Calculated properties

Crystal & Symmetry & Theory & Small-sphere absorption in water over the 400–700 nm range [μm²/μm³] & Small-sphere absorption in water over the 700–1350 nm range [μm²/μm³] \\
\hline
tetragonal holmium indium germanide (Ho$_2$InGe$_2$) & P4/mbm & r2SCAN meta-GGA & 12 & 4.5 \\